Simulation summary

a thermal average over PBEsol's bands (fitted to HSE06's, with spin-orbit coupling) predicts that zincblende BP (space group F-43m, cubic) has a conductivity effective mass of holes from the HSE06 band structure of 0.440 mₑ.